compound; symmetry; case; functional; result
Ca₆NiN₅; P6₃/mcm, hexagonal; -; r²SCAN; "effective mass of holes in the a–b plane 4.5 m_e; c-axis hole mass mh,c 5.7 m_e"
AgCuCdSnSeS₃; P1, triclinic; under biaxial strain of -3% in the (010) plane; PET-MAD-S 1.6 (machine-learned potential); lowest zone-center optical phonon frequency (negative if imaginary) 34.43 cm^-1
MgIn₂Se₂S₂; C2, monoclinic; -; LDA; volume per atom 25.1 Å3/atom
ScHf₃Si₄; Pm, monoclinic; -; r²SCAN; "Im ε_inter at ħω = 3 eV 15; Im ε_inter at ħω = 5 eV 12"